First-principles data

| Crystal | Space group | Functional | Result |
|---|---|---|---|
| PaRu2Y2 | C2/c | GGA-PBEsol | logarithmically averaged phonon energy ħω_log 10.3 meV; London penetration depth λ_L in the clean limit 160 nm; superconducting coherence length in the clean limit 5 nm; superconducting gap variation over the Fermi surface 32 %; λ_ep⟨(ħω)²⟩ 237 meV² |
| B4CN2 | Imma | GGA-PBEsol | logarithmically averaged phonon energy ħω_log 74.0 meV; λ_ep⟨(ħω)²⟩ 2202 meV² |